DFT results

Task: estimate the r²SCAN result for EuAgW2O8 [C2/m].
Answer: net spin moment 0.50 μ_B/atom

Task: estimate the rVV10 result for tetragonal URh₂Ge₂ [I4/mmm, No. 139].
Answer: net spin moment 0.00 μ_B/atom

Task: estimate the r²SCAN+rVV10 result for monoclinic BaGaBi₂ [C2/c, No. 15].
Answer: net spin moment 0.00 μ_B/atom

Q: What does r²SCAN give for tetragonal Mg₅Sn₃Ge₂P₁₀ [I-4, No. 82]?
A: The net spin moment is 0.00 μ_B/atom.

Q: What does HSE06+D3(BJ) give for a 2D sheet of tetragonal Ca₂FeO₃Br [P4/nmm, No. 129] (2-layer) (remark: not the ground state)?
A: The net spin moment is 0.71 μ_B/atom.

Task: estimate the r²SCAN+rVV10 result for monoclinic Ba₁₂Pt₂Bi₅ [C2/m, No. 12].
Answer: net spin moment 0.05 μ_B/atom

Q: What does r²SCAN give for trigonal SrVTeO₆ [P312, No. 149]?
A: The net spin moment is 0.00 μ_B/atom.

Task: estimate the r²SCAN result for orthorhombic Fe₃Pt₃Cu₂ [Immm, No. 71].
Answer: net spin moment 1.30 μ_B/atom

Q: What does r²SCAN give for triclinic Sn₅Te₆ [P-1, No. 2]?
A: The net spin moment is 0.00 μ_B/atom.

Task: estimate the r²SCAN+U result for monoclinic Fe₂MoO₆ [Cc, No. 9].
Answer: net spin moment 0.00 μ_B/atom

Q: What does r²SCAN give for Fr2NaGdF6 [Fm-3m]?
A: The net spin moment is 0.70 μ_B/atom.

Q: What does r²SCAN+U give for SrLaMnSnO6 [P1]?
A: The net spin moment is 0.40 μ_B/atom.